compound & space group & theory & result \\
\hline
Ba2Zn4Ge3Bi & P-4m2 & DFT-r2SCAN & electric field gradient (EFG) V_zz at barium nuclei 3.78 ×10²¹ V/m²; asymmetry parameter of the electric field gradient at Ba 0.40; size of the Ba NMR quadrupolar coupling C_Q 21.6 MHz; highest pure quadrupole resonance frequency of barium 11.1 MHz; electric field gradient (EFG) V_zz at bismuth nuclei -58.0 ×10²¹ V/m²; asymmetry parameter of the electric field gradient at Bi 0.00 \\
YNbAl4 & F-43m & DFT-r2SCAN & electric field gradient (EFG) V_zz at yttrium nuclei 0.00 ×10²¹ V/m²; electric field gradient (EFG) V_zz at niobium nuclei 0.00 ×10²¹ V/m²; electric field gradient (EFG) V_zz at aluminum nuclei 0.55 ×10²¹ V/m²; asymmetry parameter of the electric field gradient at Al 0.00; size of the Al NMR quadrupolar coupling C_Q 1.95 MHz; highest pure quadrupole resonance frequency of aluminum 0.586 MHz \\
LiHgInBr4 & C2/m & r²SCAN+rVV10 & electric field gradient (EFG) V_zz at lithium nuclei 0.037 ×10²¹ V/m²; size of the Li NMR quadrupolar coupling C_Q 0.036 MHz; highest pure quadrupole resonance frequency of lithium 0.018 MHz; electric field gradient (EFG) V_zz at indium nuclei 2.03 ×10²¹ V/m²; asymmetry parameter of the electric field gradient at In 0.35 \\
Mg3Au3Zn2 & Immm & DFT-r2SCAN & electric field gradient (EFG) V_zz at zinc nuclei -2.14 ×10²¹ V/m²; asymmetry parameter of the electric field gradient at Zn 0.17; size of the Zn NMR quadrupolar coupling C_Q 6.31 MHz; highest pure quadrupole resonance frequency of zinc 1.88 MHz \\
Pd7InTe2 & I4/mmm & DFT-r2SCAN & electric field gradient (EFG) V_zz at indium nuclei -2.05 ×10²¹ V/m²; asymmetry parameter of the electric field gradient at In 0.00; size of the In NMR quadrupolar coupling C_Q 38.3 MHz; highest pure quadrupole resonance frequency of indium 6.39 MHz; electric field gradient (EFG) V_zz at tellurium nuclei -1.11 ×10²¹ V/m²; asymmetry parameter of the electric field gradient at Te 0.00 \\
SrCoB & P4/nmm & r²SCAN+rVV10 & electric field gradient (EFG) V_zz at strontium nuclei -9.06 ×10²¹ V/m²; asymmetry parameter of the electric field gradient at Sr 0.00; size of the Sr NMR quadrupolar coupling C_Q 66.8 MHz; highest pure quadrupole resonance frequency of strontium 11.1 MHz; electric field gradient (EFG) V_zz at cobalt nuclei 2.09 ×10²¹ V/m²; asymmetry parameter of the electric field gradient at Co 0.00 \\
Mn4P6ON12 & I-43m & DFT-r2SCAN & electric field gradient (EFG) V_zz at oxygen nuclei 0.00 ×10²¹ V/m²; electric field gradient (EFG) V_zz at nitrogen nuclei 5.15 ×10²¹ V/m²; asymmetry parameter of the electric field gradient at N 0.92; size of the N NMR quadrupolar coupling C_Q 2.55 MHz; highest pure quadrupole resonance frequency of nitrogen 2.50 MHz \\
Ti2WSn & P4/mmm & DFT-r2SCAN & electric field gradient (EFG) V_zz at tin nuclei -6.33 ×10²¹ V/m²; asymmetry parameter of the electric field gradient at Sn 0.00 \\